First-principles data

Within r²SCAN, YRh12B6 (space group R-3m) is found to have an E$_{hull}$ of 56 meV per atom, a cohesive energy E$_{c}$ of 6.02 eV per atom, an electronic density of states at the Fermi level N(E$_{F}$) of 0.73 per eV per atom, a Sommerfeld parameter γ from the bare DOS at E$_{F}$ of 32.9 mJ/(mol K²) and a volumetric mass density of 9.74 g/cm^3.

orthorhombic Sr$_{3}$Mg$_{4}$Sn$_{4}$ (space group No. 71) was studied in r²SCAN, where its E$_{hull}$ equals 0.0 meV per atom, its cohesive energy E$_{c}$ equals 2.90 eV per atom, its electronic density of states at the Fermi level N(E$_{F}$) equals 0.13 per eV per atom, its Sommerfeld parameter γ from the bare DOS at E$_{F}$ equals 3.4 mJ/(mol K²), its volumetric mass density equals 4.44 g/cm^3 and its spin-orbit-corrected formation energy per atom equals -0.603 eV per atom.

Y4MgSn4 (space group Pnma) was studied in r²SCAN, where its E$_{hull}$ equals 0.0 meV per atom, its cohesive energy E$_{c}$ equals 4.27 eV per atom, its electronic density of states at the Fermi level N(E$_{F}$) equals 0.50 per eV per atom, its Sommerfeld parameter γ from the bare DOS at E$_{F}$ equals 10.71 mJ/(mol K²), its volumetric mass density equals 5.87 g/cm^3 and its spin-orbit-corrected formation energy per atom equals -0.799 eV per atom.

hexagonal MgPd$_{3}$ (space group No. 194) was studied in r²SCAN, where its E$_{hull}$ equals 21 meV per atom, its cohesive energy E$_{c}$ equals 3.95 eV per atom, its electronic density of states at the Fermi level N(E$_{F}$) equals 1.14 per eV per atom, its Sommerfeld parameter γ from the bare DOS at E$_{F}$ equals 10.72 mJ/(mol K²) and its volumetric mass density equals 9.35 g/cm^3.

Within r²SCAN, tetragonal Mg$_{4}$IrZn (space group No. 140) is found to have an E$_{hull}$ of 64 meV per atom, a cohesive energy E$_{c}$ of 2.81 eV per atom, an electronic density of states at the Fermi level N(E$_{F}$) of 0.44 per eV per atom, a Sommerfeld parameter γ from the bare DOS at E$_{F}$ of 6.18 mJ/(mol K²), a volumetric mass density of 5.14 g/cm^3 and a spin-orbit-corrected formation energy per atom of -0.230 eV per atom.

Within r2SCAN+rVV10, orthorhombic KTlAsSe$_{3}$ (space group No. 59) is found to have an E$_{hull}$ of 38 meV per atom, a cohesive energy E$_{c}$ of 2.97 eV per atom, an electronic density of states at the Fermi level N(E$_{F}$) of 0.08 per eV per atom, a Sommerfeld parameter γ from the bare DOS at E$_{F}$ of 1.08 mJ/(mol K²), a volumetric mass density of 5.03 g/cm^3 and a spin-orbit-corrected formation energy per atom of -0.542 eV per atom.

monoclinic PtTe$_{5}$ (space group No. 10) was studied in r2SCAN+rVV10, where its E$_{hull}$ equals 39 meV per atom, its cohesive energy E$_{c}$ equals 3.28 eV per atom, its electronic density of states at the Fermi level N(E$_{F}$) equals 0.27 per eV per atom, its Sommerfeld parameter γ from the bare DOS at E$_{F}$ equals 3.78 mJ/(mol K²), its volumetric mass density equals 7.91 g/cm^3 and its spin-orbit-corrected formation energy per atom equals -0.160 eV per atom.

Within r²SCAN, Sc4SiSe3 (space group P2/c) is found to have an E$_{hull}$ of 0.0 meV per atom, a cohesive energy E$_{c}$ of 5.17 eV per atom, an electronic density of states at the Fermi level N(E$_{F}$) of 0.39 per eV per atom, a Sommerfeld parameter γ from the bare DOS at E$_{F}$ of 7.36 mJ/(mol K²) and a volumetric mass density of 4.50 g/cm^3.

Within r²SCAN, monoclinic Zr$_{2}$IrAs (space group No. 11) is found to have an E$_{hull}$ of 55 meV per atom, a cohesive energy E$_{c}$ of 6.44 eV per atom, an electronic density of states at the Fermi level N(E$_{F}$) of 0.57 per eV per atom, a Sommerfeld parameter γ from the bare DOS at E$_{F}$ of 5.40 mJ/(mol K²), a volumetric mass density of 9.75 g/cm^3 and a spin-orbit-corrected formation energy per atom of -1.096 eV per atom.

tetragonal Mg$_{4}$In$_{5}$Al (space group No. 83) was studied in r²SCAN, where its E$_{hull}$ equals 47 meV per atom, its cohesive energy E$_{c}$ equals 2.31 eV per atom, its electronic density of states at the Fermi level N(E$_{F}$) equals 0.38 per eV per atom, its Sommerfeld parameter γ from the bare DOS at E$_{F}$ equals 8.9 mJ/(mol K²) and its volumetric mass density equals 5.15 g/cm^3.

Within r²SCAN, orthorhombic LaYNi$_{2}$Al$_{4}$ (space group No. 38) is found to have an E$_{hull}$ of 24 meV per atom, a cohesive energy E$_{c}$ of 4.59 eV per atom, an electronic density of states at the Fermi level N(E$_{F}$) of 0.47 per eV per atom, a Sommerfeld parameter γ from the bare DOS at E$_{F}$ of 8.80 mJ/(mol K²) and a volumetric mass density of 4.99 g/cm^3.

RhTh2I2 (space group C2/m) was studied in r2SCAN+rVV10, where its E$_{hull}$ equals 0.0 meV per atom, its cohesive energy E$_{c}$ equals 5.47 eV per atom, its electronic density of states at the Fermi level N(E$_{F}$) equals 0.56 per eV per atom, its Sommerfeld parameter γ from the bare DOS at E$_{F}$ equals 6.55 mJ/(mol K²), its volumetric mass density equals 8.15 g/cm^3 and its spin-orbit-corrected formation energy per atom equals -1.176 eV per atom.

Ge3As2Te6 (space group R3m) was studied in r2SCAN+rVV10, where its E$_{hull}$ equals 21 meV per atom, its cohesive energy E$_{c}$ equals 3.05 eV per atom, its electronic density of states at the Fermi level N(E$_{F}$) equals 0.08 per eV per atom, its Sommerfeld parameter γ from the bare DOS at E$_{F}$ equals 2.0 mJ/(mol K²), its volumetric mass density equals 6.21 g/cm^3 and its spin-orbit-corrected formation energy per atom equals -0.017 eV per atom. Measurements on Ge3As2Te6 (trigonal, R-3m) find a density of 6.29 g/cm³ (X-ray density).

NbAuAl (space group I4mm) was studied in r²SCAN, where its E$_{hull}$ equals 70 meV per atom, its cohesive energy E$_{c}$ equals 4.82 eV per atom, its electronic density of states at the Fermi level N(E$_{F}$) equals 0.60 per eV per atom, its Sommerfeld parameter γ from the bare DOS at E$_{F}$ equals 4.26 mJ/(mol K²), its volumetric mass density equals 10.59 g/cm^3 and its spin-orbit-corrected formation energy per atom equals -0.353 eV per atom.

cubic Na$_{3}$Sn$_{4}$Cl$_{12}$ (space group No. 204) was studied in r2SCAN+rVV10, where its E$_{hull}$ equals 105 meV per atom, its cohesive energy E$_{c}$ equals 3.16 eV per atom, its electronic density of states at the Fermi level N(E$_{F}$) equals 0.16 per eV per atom, its Sommerfeld parameter γ from the bare DOS at E$_{F}$ equals 7.4 mJ/(mol K²), its volumetric mass density equals 2.89 g/cm^3 and its spin-orbit-corrected formation energy per atom equals -1.411 eV per atom.

Within r2SCAN+rVV10, Nb2TeSe3 (space group P-6m2) is found to have an E$_{hull}$ of 30 meV per atom, a cohesive energy E$_{c}$ of 4.90 eV per atom, an electronic density of states at the Fermi level N(E$_{F}$) of 0.46 per eV per atom, a Sommerfeld parameter γ from the bare DOS at E$_{F}$ of 6.54 mJ/(mol K²), a volumetric mass density of 6.40 g/cm^3 and a spin-orbit-corrected formation energy per atom of -0.873 eV per atom.